Computed values

Q: What does r²SCAN+SOC give for Ba2 Bi1 F2 Sb1 Zn2 in P4mm?
A: The conventional cell volume (Z = 1) is 197.0 Å³.

Task: estimate the DFT-r2SCAN result for Ni1 Si3 Y1 in Cmmm.
Answer: unit-cell volume 325.0 Å³, number of formula units Z 4 and volume per atom 16.25 Å³

Task: estimate the DFT-r2SCAN result for Al3 Ru1 in P4_2/mnm.
Answer: cell volume (16 atoms) 276.2 Å³

Task: estimate the r²SCAN-L result for Sr2Ni4Mg5Zn in Cmmm.
Answer: volume of the unit cell 472.0 Å³ and number of formula units Z 2

Task: estimate the r²SCAN+rVV10 result for vacancy-ordered double perovskite Rb2ZrCl6.
Answer: unit cell volume (36 atoms) 1016 Å³

Q: What does r²SCAN+rVV10 give for Be1 Te1 Zr1 in P-3m1?
A: The volume of the conventional unit cell (6 atoms) is 125.9 Å³.

Task: estimate the PET-OMAD-S+D3(BJ) (machine-learned potential) result for ordered In0.5Ga0.5S in P-3m1.
Answer: cell volume 358.1 Å³ and number of atoms in the cell 16

Q: What does CHGNet 0.3.0 (machine-learned potential) give for Co1 La2 Mg1 O6 in R-3?
A: The unit cell volume (hexagonal axes, 30 atoms) is 352.7 Å³.

Q: What does DFT-r2SCAN give for Fe1 Ga6 Y2 in Fm-3m?
A: The volume of the conventional unit cell is 650.2 Å³, the number of formula units Z is 4 and the volume per atom is 18.06 Å³.

Task: estimate the r²SCAN+rVV10 result for C2 O2 Ti3 in R-3m.
Answer: volume of the unit cell (hexagonal axes) 225.8 Å³ and number of formula units Z 3

Q: What does DFT-PBE give for Bi1 Cu2 Sb1 in P-6m2?
A: The unit cell volume (Z = 1) is 83.62 Å³.

Q: What does DFT-PBEsol give for Ni2 P2 Ta1 in P-3m1?
A: The cell volume V (Z = 1) is 66.13 Å³.